Computed values

1. tetragonal SnIn<sub>3</sub>Ag<sub>4</sub>Sr<sub>2</sub> [No. 115]: r2SCAN C<sub>abs</sub>/V of a small sphere in water (400–700 nm) 30 μm²/μm³, C<sub>abs</sub>/V of a small sphere in water (700–1350 nm) 4.1 μm²/μm³
2. orthorhombic Ni<sub>3</sub>La<sub>3</sub>Ge<sub>2</sub> [No. 63]: r2SCAN C<sub>abs</sub>/V of a small sphere in water (400–700 nm) 19 μm²/μm³, C<sub>abs</sub>/V of a small sphere in water (700–1350 nm) 5.8 μm²/μm³
3. orthorhombic Al<sub>9</sub>Pd<sub>2</sub>La<sub>3</sub> [No. 71]: r2SCAN C<sub>abs</sub>/V of a small sphere in water (400–700 nm) 14 μm²/μm³, C<sub>abs</sub>/V of a small sphere in water (700–1350 nm) 3.9 μm²/μm³
4. Pd4ZnIn3 [P4/mmm]: r2SCAN C<sub>abs</sub>/V of a small sphere in water (400–700 nm) 32 μm²/μm³, C<sub>abs</sub>/V of a small sphere in water (700–1350 nm) 2.0 μm²/μm³
5. RhGa5 [Cmcm]: r2SCAN C<sub>abs</sub>/V of a small sphere in water (400–700 nm) 12 μm²/μm³, C<sub>abs</sub>/V of a small sphere in water (700–1350 nm) 4.2 μm²/μm³
6. orthorhombic Al<sub>4</sub>NiCoY<sub>2</sub> [No. 38]: r2SCAN C<sub>abs</sub>/V of a small sphere in water (400–700 nm) 17 μm²/μm³, C<sub>abs</sub>/V of a small sphere in water (700–1350 nm) 5.7 μm²/μm³
7. Mg2CrH6 [Fm-3m]: r2SCAN C<sub>abs</sub>/V of a small sphere in water (400–700 nm) 1.9 μm²/μm³, C<sub>abs</sub>/V of a small sphere in water (700–1350 nm) 32 μm²/μm³
8. RhGe [Pnma]: r2SCAN C<sub>abs</sub>/V of a small sphere in water (400–700 nm) 12 μm²/μm³, C<sub>abs</sub>/V of a small sphere in water (700–1350 nm) 4.9 μm²/μm³
9. monoclinic InRhCa<sub>4</sub> [No. 15]: r2SCAN C<sub>abs</sub>/V of a small sphere in water (400–700 nm) 32 μm²/μm³, C<sub>abs</sub>/V of a small sphere in water (700–1350 nm) 6.0 μm²/μm³
10. trigonal PdRh<sub>2</sub> [No. 164]: r2SCAN C<sub>abs</sub>/V of a small sphere in water (400–700 nm) 7.7 μm²/μm³, C<sub>abs</sub>/V of a small sphere in water (700–1350 nm) 1.5 μm²/μm³
11. tetragonal NiHf<sub>4</sub>Si [No. 97]: r2SCAN C<sub>abs</sub>/V of a small sphere in water (400–700 nm) 18 μm²/μm³, C<sub>abs</sub>/V of a small sphere in water (700–1350 nm) 4.4 μm²/μm³
12. cubic Au<sub>2</sub>HfMg [No. 225]: r2SCAN C<sub>abs</sub>/V of a small sphere in water (400–700 nm) 25 μm²/μm³, C<sub>abs</sub>/V of a small sphere in water (700–1350 nm) 5.7 μm²/μm³